First-principles data

PBEsol+DMFT run on Mn2B2Si (space group No. 65) finished: Sommerfeld coefficient γ = 9.985 mJ/(mol K²)